Formula & Symmetry & Functional & Critical tensile strain ε$_{c}$ at peak stress [%] & σ$_{ideal}$ (tension ∥ c) [GPa] \\
\hline
Ni3Sn-type La$_{3}$Al & P6$_{3}$/mmc & r²SCAN & 32 & 7.07 \\